{"formula": "HgInPSe", "sg": "R3m", "case": "(11-20) surface, 12.6 Å film", "xc": "r2SCAN", "theoretical E_gap [eV]": 1.0}